DFT results

CoMoHf2 (P4/mmm, No. 123)
functional: r2SCAN meta-GGA
electric field gradient Vzz at Hf: 4.85 ×10²¹ V/m²
hafnium electric field gradient (EFG) asymmetry parameter: 0.00
absolute value of the nuclear quadrupole coupling constant of hafnium: 395 MHz
highest zero-field quadrupole resonance frequency of the Hf nuclei: 84.6 MHz
electric field gradient Vzz at Mo: 5.83 ×10²¹ V/m²
molybdenum electric field gradient (EFG) asymmetry parameter: 0.00

FrSbP2O8 (P-3, No. 147)
functional: r2SCAN meta-GGA
electric field gradient Vzz at P: -5.54 ×10²¹ V/m²
phosphorus electric field gradient (EFG) asymmetry parameter: 0.00

CeLi2KBr6 (R3, No. 146)
functional: r2SCAN+U
electric field gradient Vzz at K: 0.85 ×10²¹ V/m²
potassium electric field gradient (EFG) asymmetry parameter: 0.00
absolute value of the nuclear quadrupole coupling constant of potassium: 1.24 MHz
highest zero-field quadrupole resonance frequency of the K nuclei: 0.622 MHz

C13H15FN2O3 (P-1, No. 2)
functional: r2SCAN+rVV10
electric field gradient Vzz at F: 26.5 ×10²¹ V/m²
fluorine electric field gradient (EFG) asymmetry parameter: 0.02